Computed values

compound  space group  theory  unit-cell volume [Å³]  number of atoms in the cell  volume per atom [Å³]
Li4SnS3  Pmmn  DFT-r2SCAN  294.9  16  18.43